DFT results

At the r²SCAN+rVV10, harmonic, at constant volume level, CaSn2 [R-3m] shows a C_V(298 K) from r2SCAN harmonic phonons of 72.3 J/(mol K). At the r²SCAN, harmonic, at constant volume level, Hf2GaC [P6_3/mmc, hexagonal] (element: Ga) shows a C_V(298 K) from r2SCAN harmonic phonons of 85.2 J/(mol K). At the r²SCAN, harmonic, at constant volume level, CaNi2O4 [Pnma, orthorhombic] shows a C_V(298 K) from r2SCAN harmonic phonons of 137.9 J/(mol K). At the r²SCAN+rVV10, harmonic, at constant volume level, In5As3S3 [Pmm2, orthorhombic] shows a C_V(298 K) from r2SCAN harmonic phonons of 256 J/(mol K). According to r²SCAN, harmonic, at constant volume, carbon dioxide-V (CO2) has a C_V(298 K) from r2SCAN harmonic phonons of 32.4 J/(mol K). At the r²SCAN+rVV10, harmonic, at constant volume level, PdPtTe3 [R-3m, rhombohedral] shows a C_V(298 K) from r2SCAN harmonic phonons of 120.5 J/(mol K). At the r²SCAN+rVV10, harmonic, at constant volume level, ScInS3 [I41/amd] shows a C_V(298 K) from r2SCAN harmonic phonons of 113.0 J/(mol K). At the r²SCAN, harmonic, at constant volume level, SnOF2 [C2/c, monoclinic] (element: Sn) shows a C_V(298 K) from r2SCAN harmonic phonons of 80.4 J/(mol K). At the r²SCAN, harmonic, at constant volume level, Sc2GeN [P6_3/mmc, hexagonal] shows a C_V(298 K) from r2SCAN harmonic phonons of 84.0 J/(mol K). According to r²SCAN, harmonic, at constant volume, Fe3Si4B [I4/mcm] has a C_V(298 K) from r2SCAN harmonic phonons of 164.8 J/(mol K). At the r²SCAN, harmonic, at constant volume level, ZrSn2O6 [Cmmm, orthorhombic] shows a C_V(298 K) from r2SCAN harmonic phonons of 168.3 J/(mol K). According to r²SCAN, harmonic, at constant volume, Ni7PdSi8 [P-1, triclinic] has a C_V(298 K) from r2SCAN harmonic phonons of 349 J/(mol K). According to r²SCAN, harmonic, at constant volume, HfTiN2 [P4/mmm] has a C_V(298 K) from r2SCAN harmonic phonons of 77.6 J/(mol K). At the r²SCAN, harmonic, at constant volume level, Y4InN3 [P6_3/mmc, hexagonal] shows a C_V(298 K) from r2SCAN harmonic phonons of 172.8 J/(mol K). At the r²SCAN, harmonic, at constant volume level, Li4UO5 [I4/m, tetragonal] shows a C_V(298 K) from r2SCAN harmonic phonons of 197 J/(mol K). At the r²SCAN+rVV10, harmonic, at constant volume level, HoZnAsO [R-3m, rhombohedral] shows a C_V(298 K) from r2SCAN harmonic phonons of 89.6 J/(mol K). According to r²SCAN, harmonic, at constant volume, Li2BaI4 [Cccm, orthorhombic] has a C_V(298 K) from r2SCAN harmonic phonons of 167.3 J/(mol K). According to r²SCAN, harmonic, at constant volume, Ni5Zn2Sn [I4/mmm, tetragonal] has a C_V(298 K) from r2SCAN harmonic phonons of 187.2 J/(mol K). According to r²SCAN, harmonic, at constant volume, ZrNiAu [I4mm] has a C_V(298 K) from r2SCAN harmonic phonons of 72.0 J/(mol K). According to r²SCAN, harmonic, at constant volume, TiBeB [Imma, orthorhombic] has a C_V(298 K) from r2SCAN harmonic phonons of 49.2 J/(mol K). At the r²SCAN, harmonic, at constant volume level, TiGe2O6 [C2/c, monoclinic] shows a C_V(298 K) from r2SCAN harmonic phonons of 158.4 J/(mol K). According to r²SCAN, harmonic, at constant volume, Cu3O2 [R-3m, rhombohedral] has a C_V(298 K) from r2SCAN harmonic phonons of 100.5 J/(mol K). At the r²SCAN+rVV10, harmonic, at constant volume level, RuW7S16 [Amm2, orthorhombic] shows a C_V(298 K) from r2SCAN harmonic phonons of 506 J/(mol K). According to r²SCAN+rVV10, harmonic, at constant volume, silicon ditelluride (SiTe2) [P-3m1, trigonal] has a C_V(298 K) from r2SCAN harmonic phonons of 71.1 J/(mol K). At the r²SCAN, harmonic, at constant volume level, NbMo3Co4Si4 [Cm, monoclinic] shows a C_V(298 K) from r2SCAN harmonic phonons of 259 J/(mol K). At the r²SCAN+rVV10, harmonic, at constant volume level, TaNbSe6 [Pm, monoclinic] shows a C_V(298 K) from r2SCAN harmonic phonons of 188.8 J/(mol K). According to r²SCAN, harmonic, at constant volume, CsRbBi2 [P2_12_12_1, orthorhombic] has a C_V(298 K) from r2SCAN harmonic phonons of 98.8 J/(mol K). According to r²SCAN+rVV10, harmonic, at constant volume, laitakarite (Bi4Se3) has a C_V(298 K) from r2SCAN harmonic phonons of 171.5 J/(mol K). At the r²SCAN, harmonic, at constant volume level, Cs4(CN)I3 [Cm] shows a C_V(298 K) from r2SCAN harmonic phonons of 214.2 J/(mol K). At the r²SCAN, harmonic, at constant volume level, MgSn2O5 [Cmcm, orthorhombic] shows a C_V(298 K) from r2SCAN harmonic phonons of 149.6 J/(mol K). At the r²SCAN+rVV10, harmonic, at constant volume level, Cd4ZnTe5 [R3m] (element: Te) shows a C_V(298 K) from r2SCAN harmonic phonons of 243 J/(mol K). At the r²SCAN, harmonic, at constant volume level, CuBeAlSi2S7 [P3_1, trigonal] shows a C_V(298 K) from r2SCAN harmonic phonons of 246 J/(mol K).